crystal	space group	case	method	remark	result
monoclinic zirconium(IV) oxide	-	(Cl(O)–Mg(Zr)) defect complex	HSE06	shallow levels aren't counted	highest stable charge state 3 e; minimum stable charge -2 e
CaF2	Fm-3m	Na on Ca's site next to a vacancy of F	HSE06	shallow levels aren't counted	highest stable charge state 1 e; minimum stable charge -2 e
4H-carborundum	-	(Be(Si)–F(i)) defect complex	HSE06	the host may rearrange around Be_Si–F_i(+1); Be_Si–F_i can rearrange into a lower defect; shallow levels aren't counted	highest stable charge state 1 e
HfZrO4 (hafnium zirconate)	Pc, #7	(La(Zr)–V(O)) defect complex, ordered mixed crystal	HSE06	shallow levels aren't counted	highest stable charge state 2 e; minimum stable charge -3 e
rutile GeO2	P42/mnm	Ga on Ge's site next to N on O's site	HSE06	Ga_Ge–N_O(+4) may not be converged; shallow levels aren't counted	highest stable charge state 4 e
c-boron nitride	-	(C(B)–H(i)) defect complex	HSE06	shallow levels aren't counted	highest stable charge state 2 e; minimum stable charge -2 e
anatase (titanium(IV) oxide)	-	V(Ti) defect	HSE06	the host may rearrange around v_Ti(0); shallow levels aren't counted	highest stable charge state 0 e
hexagonal La2O3	P-3m1	F on O's site next to a vacancy of La	HSE06	the host may rearrange around F_O–v_La(+1); F_O–v_La can rearrange into a lower defect; shallow levels aren't counted	highest stable charge state 1 e
HfSiO4 (hafnium(IV) silicate)	I41/amd, #141	N(O) defect	HSE06	N_O(+5) may not be converged; the host may rearrange around N_O(+5); shallow levels aren't counted	highest stable charge state 5 e
monoclinic hafnium(IV) oxide	-	(Lu(Hf)–Lu(Hf)) defect complex	HSE06	the host may rearrange around Lu_Hf–Lu_Hf(+1); a lower state of Lu_Hf–Lu_Hf(+1) may be missing; shallow levels aren't counted	highest stable charge state 1 e
alpha-quartz silicon(IV) oxide	P3221, #154	(Hf(Si)–Mg(Si)) defect complex	HSE06	the host may rearrange around Hf_Si–Mg_Si(0); shallow levels aren't counted	highest stable charge state 0 e
B1 magnesium monoxide	-	(Li(Mg)–V(Mg)) defect complex	HSE06	the host may rearrange around Li_Mg–v_Mg(+1); shallow levels aren't counted	highest stable charge state 1 e
Cu2O	Pn-3m	Cl on O's site next to Cl on O's site	HSE06	shallow levels aren't counted	highest stable charge state 2 e; minimum stable charge -2 e
molybdenite (moly disulfide)	P63/mmc, #194	(V(Mo)–V(S)) defect complex	HSE06	shallow levels aren't counted	highest stable charge state 0 e
zinc-blende GaSb	F-43m	Ga on Sb's site next to a vacancy of Sb	HSE06	Ga_Sb–v_Sb(0) may not be converged; Ga_Sb–v_Sb can rearrange into a lower defect; shallow levels aren't counted	highest stable charge state 0 e
zinc blende gallium monophosphide	-	(Zn(Ga)–H(i)) defect complex	HSE06	shallow levels aren't counted	highest stable charge state 0 e; minimum stable charge -2 e